DFT results

MgAl₂O₄(100) on top of Ir(100) | r2SCAN+rVV10 (remark: this method missed its lab check) | film k-value (static, out-of-plane) 7.97